At the r2SCAN meta-GGA level, KEuSiS4 (P21) shows a phonon contribution to the Helmholtz free energy (T = 50 K) of 38 meV atom⁻¹, a phonon contribution to the Helmholtz free energy (T = 100 K) of 34 meV atom⁻¹, a phonon contribution to the Helmholtz free energy (T = 200 K) of 15 meV atom⁻¹, a phonon contribution to the Helmholtz free energy (T = 298 K) of -13 meV atom⁻¹, a phonon contribution to the Helmholtz free energy (T = 600 K) of -143 meV atom⁻¹ and a phonon contribution to the Helmholtz free energy (T = 1000 K) of -373 meV atom⁻¹.